We ran r2SCAN meta-GGA on Hf2CuGa3 (R-3m) and found that its formation energy is -0.45 eV per atom. When Sr2In (Pnma) is calculated with r2SCAN meta-GGA, the formation energy is -0.42 eV per atom. When MoCoNi2Al2 (I4/mmm) is calculated with DFT (PBEsol), the formation energy is -0.42 eV per atom. We ran r2SCAN meta-GGA on potassium orthogermanate (K4GeO4) (P21/c) and found that its formation energy is -1.82 eV per atom.